Li2TaO3 (C2/m) by DFT-r2SCAN => elastic stiffness constant C46 -18.7 GPa
Ba4CuAu3 (Pmm2) by DFT-r2SCAN (remark: metallic, and in good metals electrons carry most of the heat) => B/G ratio 2.31, longitudinal acoustic velocity 2.49 km s⁻¹, vt 1.30 km s⁻¹, average acoustic velocity 1.46 km s⁻¹, TD 135 K, minimum lattice thermal conductivity 0.27 W m⁻¹ K⁻¹
B2O3 gate dielectric on InGaAs2 by r2SCAN with hybrid band edges (remark: a learned potential made the glass; this method failed its lab check) => CBO (B2O3 relative to InGaAs2) 5.059 eV, VBO (barrier for holes) 4.804 eV
C11H13NO3S (P-1) by r2SCAN+rVV10 => me* 9.50 m_e
VMo4Sn (Cmmm) by rev-vdW-DF2 => N(E) within ~0.2 eV of EF 1.017 states/eV per atom
LaMn4Al8 (I4/mmm) by DFT-r2SCAN => shear elastic modulus 73.4 GPa, modulus of elasticity 172 GPa, ν 0.17, density 4.53 g cm⁻³, B 88.1 GPa, universal anisotropy factor AU 0.19
BaPtIn (P213) by DFT-r2SCAN => ΔEf -0.83 eV/atom
Zr3Ni4Bi4 (I-42m), calculated at 600 K by DFT-r2SCAN => wavenumber below which modes carry 50% of the heat in a polycrystal with 100 nm grains 51 1/cm, wavenumber below which modes carry 90% of the heat in a polycrystal with 100 nm grains 110 1/cm
Ni3RuSb3 (P21/m) by r2SCAN+rVV10 => ΔEf -0.19 eV/atom
PtPd6Ag2 (C2/m), (100) surface, 8.3 Å film by DFT-r2SCAN => work function φ 4.67 eV
GaAs0.125P0.875/Al0.125Ga0.875P0.8125Sb0.1875, (001) orientation, at the in-plane lattice constant of GaP by HSE06 + spin-orbit coupling => ΔEc (Al0.125Ga0.875P0.8125Sb0.1875 relative to GaAs0.125P0.875) -0.202 eV, ΔEv (GaAs0.125P0.875 relative to Al0.125Ga0.875P0.8125Sb0.1875) -0.412 eV, theoretical bandgap of GaAs0.125P0.875 2.095 eV, theoretical bandgap of Al0.125Ga0.875P0.8125Sb0.1875 1.481 eV
La2Ni3IrP4 (P-4m2) by DFT-r2SCAN => V/N 15.9 Å3/atom
Bi12GeO20 (I23), bismuth vacancy, growth conditions giving the lowest defect formation energy by r2SCAN with HSE06 band edges (remark: further charges may be stable) => defect formation energy ΔHD,q (q = +3, EF = EV) 2.72 eV, defect formation energy ΔHD,q (q = +2, EF = EV) 2.13 eV, defect formation energy ΔHD,q (q = +1, EF = EV) 2.76 eV, defect formation energy ΔHD,q (q = 0, EF = EV) 3.95 eV, defect formation energy ΔHD,q (q = -1, EF = EV) 5.40 eV, defect formation energy ΔHD,q (q = -3, EF = EV) 7.54 eV
Ba2SiTe4 (P21/m) by DFT-HSE06 => theoretical Eg^dir 1.83 eV
ScNiRu2C (P4/mmm) by r2SCAN + spin-orbit coupling => magnetic polarization J (spin only) 0.19 T
FeAs2O4 (P42/mbc) by r2SCAN+U => electric field gradient Vzz at Fe 15.9 ×10²¹ V/m², η of the EFG at Fe 0.36, electric field gradient Vzz at As -28.2 ×10²¹ V/m², η of the EFG at As 0.17, abs(CQ) for As 212 MHz, highest zero-field quadrupole resonance frequency of the As nuclei 107 MHz
SrCaSiO4 (P21/m) by DFT-HSE06 => theoretical Eg^dir 6.34 eV, theoretical Eg^SOC 6.34 eV
Sr2BeO3 (C2/c) by DFT-r2SCAN => ΔEf -2.90 eV/atom
LaAuGa6 (P4/mmm) by DFT-r2SCAN => lowest Γ-point phonon frequency excluding acoustic modes (imaginary reported as negative) 49.72 1/cm
WC-type MoP(10-10)/tetragonal ZnF2(110) stack by r2SCAN+rVV10 => minimum interfacial distance 1.88 Å, interface dipole -0.22 eV
La3SnSi (Cmmm) by DFT-r2SCAN => net magnetization 0.00 μ_B/atom
cubic GaSb(110)/antifluorite Na2O(110) stack by r2SCAN+rVV10 => interfacial work of separation 0.770 J m-2, minimum interfacial distance 1.84 Å, interface dipole 2.21 eV
Zn2Ti3O8 (P63mc) by DFT-r2SCAN => electron effective mass mn* (density of states) 6.7 m_e, conduction band effective density of states Nc at 300 K 4.4e+20 per cm³, energy distance from the lowest conduction band to the next 0.00 eV, effective mass (holes) 4.7 m_e, valence band DOS mass 15 m_e, Nv at 300 K 1.5e+21 per cm³
MgCdBeSnS4 (I-4) by DFT-r2SCAN => ΔEf -0.89 eV/atom
CuInSnSe4 (I-4), calculated at 300 K by r2SCAN+rVV10 => lattice thermal conductivity (kL) 3.9 W m⁻¹ K⁻¹, lattice thermal conductivity κl in the absence of isotopic disorder 4.0 W m⁻¹ K⁻¹, lattice thermal conductivity at a grain size of 100 nm 2.2 W m⁻¹ K⁻¹, lattice contribution to the thermal diffusivity 2.6 mm²/s, CV 1.50 MJ/(m³ K), Cv-weighted anharmonic phonon linewidth as % of frequency 1.3
amorphous P0.8Ta0.2O2.5 on GaN by r2SCAN with hybrid band edges (remark: a learned potential made the glass; this method failed a lab check: barrier for electrons) => CBO (P0.8Ta0.2O2.5 relative to GaN) 3.349 eV
melt-quenched amorphous tin gallium oxide (Sn0.76Ga0.24O1.88) by r2SCAN+rVV10 (remark: a learned potential made the glass; this method failed its lab check; its conductivities tend to be low) => κAF at 300 K 0.837 W m⁻¹ K⁻¹, thermal diffusivity at 300 K 0.337 mm²/s
melt-quenched amorphous titanium bismuth oxide (Ti0.83Bi0.17O1.915) by r2SCAN+rVV10 (remark: a learned potential made the glass) => density 5.03 g cm⁻³
MgZnGa6 (P4/mmm) by DFT-r2SCAN => ΔEf 0.05 eV/atom
Sc5MgAu6 (Immm) by DFT-r2SCAN (remark: metallic, and in good metals electrons carry most of the heat) => B/G ratio 2.75, longitudinal acoustic velocity 3.92 km s⁻¹, vt 1.94 km s⁻¹, average acoustic velocity 2.18 km s⁻¹, TD 242 K, minimum lattice thermal conductivity 0.61 W m⁻¹ K⁻¹
ZrAsP (Pnma) by DFT-r2SCAN => bulk modulus B0 124 GPa
Sc2Mo4Si5 (Ibam) by DFT-r2SCAN => electric field gradient Vzz at Sc -1.07 ×10²¹ V/m², η of the EFG at Sc 0.88, abs(CQ) for Sc 5.67 MHz, highest zero-field quadrupole resonance frequency of the Sc nuclei 1.11 MHz